Crystal & Space group & Case & Method & γ [mJ/(mol K²)] \\
\hline
TaPd$_8$(100) surface & No. 139 & 8.2 Å film & PBEsol+DMFT & 14.067 \\
Co$_7$Ge & No. 225 & - & PBEsol+DMFT & 96.08 \\
FeSi-type cobalt monogermanide (CoGe) & - & -3.6% biaxial strain in the (001) plane, other dimensions held & PBEsol+DMFT & 1.356 \\
LaFeC$_2$ & No. 9 & on the lattice of CeFeC2 & PBEsol+DMFT & 12.020 \\